First-principles data

ordered Hf0.5Zr0.5O2 (101) surface (I4_1md), outermost layer 2 O, subsurface 2 O and Hf3Zr, from the bulk band edges / r2SCAN / surface ionization potential: 7.56 eV
Y4MgAg3 (Pmmm) / r2SCAN / density of states at the Fermi energy: 0.70 per eV per atom